Within r²SCAN, BaSe3 in Cmcm, orthorhombic is found to have a cell volume of 548.1 Å³, a number of formula units Z of 4 and a volume per atom of 34.26 Å³.
Within MS1, Ir2HfY in P4/mmm, tetragonal is found to have a cell volume of 73.71 Å³ and a number of atoms in the cell of 4.
Within MS2, bcc Rb is found to have a cell volume (2 atoms) of 179.4 Å³ and a volume per atom of 89.69 Å³.
Within GGA-PBEsol, BeZnTa6Ga2 in Amm2 is found to have a cell volume (Z = 2) of 311.5 Å³.
TiSi3O8 in P2/m, monoclinic was studied in SevenNet-l3i5 (machine-learned potential), where its cell volume equals 104.2 Å³, its number of formula units Z equals 1 and its volume per atom equals 8.687 Å³.
C in Fd-3m, cubic was studied in GGA-PBE, where its cell volume equals 45.69 Å³ and its number of atoms in the cell equals 8.
Mn2O3 in R-3 was studied in GGA-PBE, where its cell volume (hexagonal axes) equals 303.6 Å³, its number of formula units Z equals 6 and its volume per atom equals 10.12 Å³.
Within CAM-B3LYP, ZnKN3O6 in R3, rhombohedral is found to have a cell volume (hexagonal axes, Z = 3) of 410.0 Å³.
PdY4Se2S in P2/m, monoclinic was studied in r²SCAN, where its cell volume (Z = 1) equals 188.2 Å³.
GaCsTe2 in C2, monoclinic was studied in r²SCAN, where its cell volume equals 769.6 Å³ and its number of formula units Z equals 4.
PtCdTe2Cl2 in P-3m1, trigonal was studied in r2SCAN+rVV10, where its cell volume (6 atoms) equals 160.4 Å³.
SrCaSn in Pnma was studied in r²SCAN, where its cell volume equals 420.8 Å³ and its number of formula units Z equals 4.
Ru2BiTiO6 in R3, rhombohedral was studied in MACE-MPA-0 (machine-learned potential), where its cell volume (hexagonal axes) equals 355.3 Å³, its number of formula units Z equals 3 and its volume per atom equals 11.84 Å³.
Hf3TaB8 in P6/mmm was studied in PET-OMAD-S (machine-learned potential), where its cell volume equals 114.3 Å³, its number of formula units Z equals 1 and its volume per atom equals 9.525 Å³.
NbMo4CuAl2 in Pm was studied in GGA-PBEsol, where its cell volume equals 120.1 Å³ and its number of atoms in the cell equals 8.
Within r²SCAN, RhBa2H6 in I4/mmm, tetragonal is found to have a cell volume of 517.0 Å³ and a number of atoms in the cell of 36.
Within r²SCAN, Al2CuAg in R3m, rhombohedral is found to have a cell volume (hexagonal axes) of 180.9 Å³, a number of formula units Z of 3 and a volume per atom of 15.07 Å³.
Within r²SCAN, CaBa3Ge2 in Ibam, orthorhombic is found to have a cell volume (24 atoms) of 910.3 Å³.
Nb2Ta2Sr2Ba3O15 in P3m1, trigonal was studied in r²SCAN, where its cell volume (24 atoms) equals 335.6 Å³ and its volume per atom equals 13.98 Å³.
Sn3CdO4 in Cm, monoclinic was studied in PW91, where its cell volume (16 atoms) equals 281.7 Å³.
NbO2 in Pbca, orthorhombic was studied in vdW-DF3-opt2, where its cell volume (Z = 8) equals 258.9 Å³.
YPt2In in P21/m was studied in PET-MAD-S 1.6 (machine-learned potential), where its cell volume (8 atoms) equals 161.8 Å³.
Within WC, HfZr3N4 in P4/mmm is found to have a cell volume of 94.43 Å³ and a number of formula units Z of 1.
CoNa2O3 in Cmc21, orthorhombic was studied in r²SCAN, where its cell volume (24 atoms) equals 335.3 Å³.